## orthorhombic KAlSTe (I212121, No. 24)
M11 results
computed minimum direct energy gap: 8.241 eV

## triclinic TaNb3Mo (P-1, No. 2)
DFT (r2SCAN) results
electric field gradient (EFG) V_zz at tantalum nuclei: 1.92 ×10²¹ V/m²
EFG asymmetry parameter η at the Ta site: 0.91
magnitude of C_Q(Ta): 147 MHz
highest-frequency Ta NQR line: 28.6 MHz

## Li2CuBr2Cl (Cmc21)
r2SCAN with spin–orbit coupling results
valence-band spin splitting: 17 meV
valence-band spin-splitting coefficient α: 0.12 eV Å
conduction-band spin splitting: 0.00 meV

## tetragonal Cs2KNbTe4 (I-42m, No. 121)
r2SCAN+rVV10 results
d_NN(Nb–Te): 2.63 Å
d_NN(K–Te): 3.43 Å
d_NN(Cs–Te): 3.73 Å

## monoclinic (SBr3)(AsF6) (P21/c, No. 14)
r2SCAN+rVV10 results
enthalpy of formation: -1.51 eV atom⁻¹

## B5PAs3Sb (R3m)
DFT (r2SCAN) results
unit-cell parameter a: 3.419 Å
cell parameter along the c axis: 41.92 Å
mass density: 5.066 g/cm3
mean distance to the closest neighbouring atom: 2.054 Å

## trigonal AlGeTe3 (P-31m, No. 162)
an optimally tuned hybrid (PBE-based) results
optimally tuned short-range exact-exchange fraction: 28.8 %
spread Ω of the Wannier function used in the optimal tuning: 3.18 Å²

## tetragonal Ba4AuIn2 (I4/mmm, No. 139)
DFT (r2SCAN) results
Fermi-level DOS including spin-orbit effects: 0.81 per eV per atom

## LiSr2GeH (P21/m)
DFT (r2SCAN) results
m_e*: 0.78 m₀

## trigonal Al2GaN3 (P-3m1, No. 164)
DFT (PBEsol) results
m_e*: 0.35 m₀

## monoclinic Ba6NiPt2 (C2/m, No. 12)
r2SCAN+rVV10 results
absorptive part ε_2 of the interband dielectric function averaged from 800 to 2500 nm: 19

## trigonal KNaMnCl6 (P312, No. 149)
DFT (r2SCAN) results
remark: doubtful
cell parameter along the c axis: 6.512 Å